r²SCAN+rVV10 gives C10H6OS2 [P212121] a hole effective mass along [010] of 24 m_e and a m*_h,∥c of 43 m_e.

DFT-r2SCAN predicts that molybdenum trioxide [#33] has a hole eff. mass (a direction) of 2.9 m_e, a hole effective mass along [010] of 2.9 m_e and a m*_h,∥c of 4.9 m_e.

DFT-r2SCAN predicts that La₇Nb₃W₄O₃₀ [#2] has a m_h* (6° from a) of 2.1 m_e, a hole effective mass at 7° from the b axis of 9.3 m_e and a valence-band hole effective mass at an angle of 2° to the reciprocal axis c* of 31 m_e.

r²SCAN+U+rVV10 gives Cs₂WBr₂F₄ [#139] an effective hole mass parallel to the ab plane of 9.0 m_e and a m*_h,∥c of 3.4 m_e.

r²SCAN+rVV10 predicts that C₁₃H₁₆ClCuN₃O₃ [#2] has a hole effective mass at 10° from the b axis of 9.2 m_e and a m_h* (8° from a) of 24 m_e.

r²SCAN+U+rVV10 gives chromium(II) iodide [#12] an effective mass of holes at an angle of 9° to [10−1] of 0.76 m_e, an effective mass of holes at an angle of 9° to [101] of 3.1 m_e and a hole effective mass along [010] of 6.2 m_e.

r²SCAN+rVV10 gives Ba₈P₅At [#82] an effective hole mass parallel to the ab plane of 1.6 m_e and a m*_h,∥c of 0.58 m_e.

r²SCAN+rVV10 gives MgCdI₄ [#166] an effective hole mass parallel to the ab plane of 1.4 m_e and a m*_h,∥c of 20 m_e.

DFT-r2SCAN gives RbAc(HF2)2F2 [C2/c] a m*_h,∥c of 3.4 m_e.

DFT-r2SCAN predicts that Ba3In2MoO9 [P-3m1] has an effective hole mass parallel to the ab plane of 2.0 m_e.

DFT-r2SCAN gives strontium diselenite [#2] an effective mass of holes at an angle of 30° to [011] of 4.1 m_e, an effective mass of holes at an angle of 12° to [1−11] of 9.1 m_e and an effective mass of holes at an angle of 20° to [11−1] of 13 m_e.

DFT-r2SCAN predicts that calcium uranate [#166] has an effective hole mass parallel to the ab plane of 1.8 m_e and a m*_h,∥c of 4.4 m_e.

r²SCAN+rVV10 predicts that Li₂Tl₂USe₄ [#12] has a hole effective mass along [010] of 1.0 m_e and a m_h* (16° from a) of 32 m_e.

r²SCAN+U predicts that CaMn₂O₄ [#2] has a m_h* (3° from a) of 1.3 m_e, an effective hole mass at 11 degrees from the direction perpendicular to the a–c plane of 7.5 m_e and a valence-band hole effective mass at an angle of 10° to the reciprocal axis c* of 27 m_e.

DFT-r2SCAN gives Sr3PdGa10O20 [C2/m] a m*_h,∥c of 1.3 m_e.

r²SCAN+rVV10 gives CuAuF₅ [#15] an effective mass of holes at an angle of 7° to [101] of 5.8 m_e, a hole effective mass along [010] of 8.9 m_e and an effective mass of holes at an angle of 5° to [10−1] of 38 m_e.

DFT-r2SCAN gives CuZn₂AsO₆ [#15] an effective mass of holes at an angle of 7° to [101] of 6.3 m_e, a hole effective mass along [010] of 14 m_e and a hole effective mass at 20° from the c axis of 18 m_e.

DFT-r2SCAN predicts that Na₂CaMg(PO₄)₂ [#14] has a hole effective mass perpendicular to the bc plane of 9.4 m_e, a hole effective mass along [010] of 19 m_e and a m*_h,∥c of 49 m_e.

r²SCAN+U gives CaLaFeWO₆ [#1] a hole effective mass at 21° from the b axis of 1.4 m_e and a hole effective mass at 21° from the a* axis of 4.8 m_e.

r²SCAN+U gives YbMnF₅ [#15] a m*_h,∥c of 2.1 m_e, a hole effective mass perpendicular to the bc plane of 7.5 m_e and a hole effective mass along [010] of 12 m_e.

r²SCAN+rVV10 predicts that C₉H₁₁Cl₃N₂O₅ [#2] has a m_h* (2° from a) of 2.0 m_e and a valence-band hole effective mass at an angle of 13° to the reciprocal axis c* of 14 m_e.

r²SCAN+rVV10 predicts that CsLiOsCl6 [P312] has an effective hole mass parallel to the ab plane of 9.0 m_e and a m*_h,∥c of 24 m_e.

DFT-r2SCAN gives Bi₄V₂O₁₁ [#8] a hole effective mass along [010] of 1.4 m_e, a valence-band hole effective mass at an angle of 16° to the reciprocal axis c* of 4.3 m_e and a m_h* (16° from a) of 9.3 m_e.

r²SCAN+rVV10 predicts that C₁₂H₃₂Br₂NiO₄S₆ [#2] has a [110] hole mass of 13 m_e.

DFT-r2SCAN predicts that β-La₂WO₆ has a hole effective mass along [010] of 3.8 m_e and a hole eff. mass (a direction) of 21 m_e.

DFT-r2SCAN gives RbRhIO₆ [#149] an effective hole mass parallel to the ab plane of 3.5 m_e and a m*_h,∥c of 21 m_e.

r²SCAN+U predicts that Na₂CrMoO₄ [#10] has a hole effective mass along [010] of 1.3 m_e and an effective mass of holes at an angle of 10° to [101] of 41 m_e.

r²SCAN+rVV10 gives ZnC2O4·4H2O [P3121] a m*_h,∥c of 5.6 m_e.

DFT-r2SCAN predicts that PaTaO₅ [#15] has a hole effective mass perpendicular to the bc plane of 0.63 m_e, a m*_h,∥c of 5.3 m_e and a hole effective mass along [010] of 23 m_e.

r²SCAN+U predicts that Mg₃Fe₂O₇ [#36] has a m*_h,∥c of 1.4 m_e, a hole eff. mass (a direction) of 3.4 m_e and a hole effective mass along [010] of 13 m_e.

DFT-r2SCAN gives B-type holmium oxide a hole effective mass along [010] of 2.3 m_e, a hole effective mass at 20° from the a* axis of 2.9 m_e and a hole effective mass at 20° from the c axis of 5.5 m_e.

DFT-r2SCAN gives K₃ScPu₂O₉ [#164] an effective hole mass parallel to the ab plane of 3.7 m_e and a m*_h,∥c of 24 m_e.